## cubic Ca₃Ge₃Mo₂O₁₂ [Ia3̄d]
r²SCAN+U results
electron effective mass: 0.49 electron masses

## tetragonal B₄CaRu₄ [P4₂/n]
r2SCAN results
elastic constant (C11): 288 GPa
elastic constant (C12): 174 GPa
elastic constant (C13): 185 GPa
elastic constant (C33): 416 GPa
elastic constant (C44): 105 GPa
elastic constant (C66): 81.7 GPa

## LiAlGe [F-43m]
r2SCAN results
mean on site force constant (Li): 46 N/m
mean on site force constant (Al): 119 N/m
mean on site force constant (Ge): 143 N/m

## orthorhombic Cl₂LiO₄Sb₃ [Amm2], (100) surface
r²SCAN+rVV10 results
surface energy: 0.66 J/m²

## tetragonal GaLiO₆Se₂ [I4̄2d], at 600 K
r2SCAN results
frequency below which heat is carried in 100 nm grains (50%): 56 cm-1
frequency below which heat is carried in 100 nm grains (90%): 121 cm-1

## rhombohedral AlAsSZn [R3m], F_S, in the growth that favours it most
r²SCAN with HSE06 band edges results
formation energy with Fermi level in mid gap: 1.75 eV

## orthorhombic Cu₂HgS₄Si [Pmn2₁]
r2SCAN results
mean on site force constant (Cu): 60 N/m
mean on site force constant (Hg): 67 N/m
mean on site force constant (Si): 274 N/m
mean on site force constant (S): 161 N/m

## Co6NbSi4 [P-6m2]
PBEsol results
calculated band gap: 0.00 eV

## rhombohedral CaLi₂Mg₂Si₂ [R3̄m]
r²SCAN shifted to the HSE06 gap results
calculated onset above band gap: 1.48 eV
onset of direct absorption at 10 per μm: 1.87 eV
direct absorption at 589 nm: 24 per μm
efficiency of an ideal solar cell 0.5 μm thick by direct absorption: 0.1 %

## Al2TaNbO8 [Imm2]
HSE06 results
calculated band gap: 3.98 eV

## CoGa2Se4 [I-42m], +1.5% biaxial strain in the (001) plane, other dimensions held
r²SCAN+rVV10 results
magnetic moment: 0.00 μB per atom

## monoclinic La₄N₂SSe₂ [C2/m]
r2SCAN results
energy above hull: 21 meV/atom
cohesive energy: 5.84 eV/atom
density: 5.79 g/cm³